Calculated properties

| Formula | Space group | Case | Theory | Result |
|---|---|---|---|---|
| DyCuNiGe2 | I-4m2, tetragonal | - | PBEsol | calculated band gap 0.0 eV |
| BaHOBr | P63mc | on the lattice of SrHOBr | PBEsol | lowest optical phonon at the zone centre (negative if imaginary) 33.75 cm⁻¹ |
| PdSnP | P21/c, monoclinic | - | r2SCAN | resistivity times mean free path along worst axis 113 ×10⁻¹⁶ Ω m² |
| BaCuNiF7 | C2, monoclinic | - | r2SCAN+U | energy of formation -2.7 eV per atom |
| Sc6CoBi2 | P-62m, hexagonal | - | r2SCAN | magnetisation 0.18 T; spin polarisation at Fermi level 42 % |
| Cs2HgTe2 | C2/m, monoclinic | - | MN12-SX | calculated smallest direct gap 1.836 eV |
| BaThP2 | R-3m, rhombohedral | - | HSE06 | calculated band gap 0.8 eV |
| K5AuPoO2 | P4/mmm, tetragonal | - | r2SCAN+rVV10 | electron mass (in the ab plane) 0.82 m_e; electron mass (along c) 1.3 m_e |
| BaCa2CdS4 | Cmcm | - | r2SCAN+rVV10 | mean Bader basin volume (Ba) 26.8 Å³; mean Bader basin volume (Ca) 13.6 Å³; mean Bader basin volume (Cd) 18.1 Å³; mean Bader basin volume (S) 32.4 Å³ |
| W2Ti2Se3Te5 | P3m1, trigonal | - | rev-vdW-DF2 | energy of formation -0.5 eV per atom |
| Zn3InSb3 | R-3, rhombohedral | - | r2SCAN+rVV10 | band centre from the Fermi level (filled shells, Sb 5s) -9.25 eV; electrons per atom (filled shells, Sb 5p) 4.1; band centre from the Fermi level (filled shells, Sb 5p) -2.68 eV |
| AcRuTlH6 | P3m1 | - | r2SCAN | mean electron mass 1.00 electron masses |
| Sc2Pt4ZnSi3 | P-4m2, tetragonal | - | r2SCAN | field gradient Vzz (Sc) 2.96 ×10²¹ V/m²; field gradient's asymmetry (Sc) 0.24; quadrupole coupling size (Sc) 15.7 MHz; highest NQR line (Sc) 3.35 MHz; field gradient Vzz (Zn) -1.85 ×10²¹ V/m²; field gradient's asymmetry (Zn) 0.00 |
| Sc5In2Si | I4/mcm, tetragonal | - | r2SCAN | states at the Fermi level per eV per atom of its element (Sc 3d) 1.12; states at the Fermi level per eV per atom of its element (In 5s) 0.018; states at the Fermi level per eV per atom of its element (In 5p) 0.32; states at the Fermi level per eV per atom of its element (Si 3p) 0.11 |
| D023 MnPd3 | I4/mmm | neutral Mn vacancy, Mn-rich | r2SCAN | defect formation energy 2.7 eV |
| Cs2Ga2O(BO3)2 | P21/c, monoclinic | - | r2SCAN | mean electron mass 0.47 electron masses |
| La2PdPtZn4 | Amm2, orthorhombic | - | r2SCAN | permittivity at 633 nm (ε1) -0.93; permittivity at 633 nm (ε2) 23 |
| TiTaWAl | F-43m, cubic | - | PET-OMAD-S (machine-learned potential) | bulk modulus 175 GPa |
| VCrCo2Si2 | Pmn21, orthorhombic | - | r2SCAN+DMFT at 600 K with a fixed double counting | magnetic ions' share of the states at the poorer edge of the gap by DMFT, taken as 0 if there is no gap or a wide band sets it 0.00 % |
| AgPb2Br5 | C2/c, monoclinic | - | r2SCAN+rVV10 | rms displacement along one axis at 298 K (Ag) 0.199 Å; rms displacement along one axis at 298 K (Pb) 0.180 Å; rms displacement along one axis at 298 K (Br) 0.152 Å |
| CaMnSiS4 | P21, monoclinic | - | r2SCAN | volume 23 Å³ per atom |
| La3Mg3Ni2 | C2/m, monoclinic | - | r2SCAN | unscreened plasma energy of free electrons 2.70 eV; least unscreened plasma energy over polarisations 2.39 eV; lowest plasmon 10.87 eV; plasmonic quality −ε1/ε2 at 633 nm 0.18; sunlight absorbed by an opaque piece 41 %; daylight through a 10 nm film 28 % |
| BaCdAsI | R-3m, rhombohedral | - | r2SCAN+rVV10 | energy above hull 72 meV/atom; cohesive energy 3.23 eV/atom; density 5.36 g/cm³; formation energy with spin-orbit coupling -1.209 eV/atom |
| Ba4HgI5 | Immm | - | HSE06 | sizes of the largest moments within atomic spheres (Hg) 0.44 μB |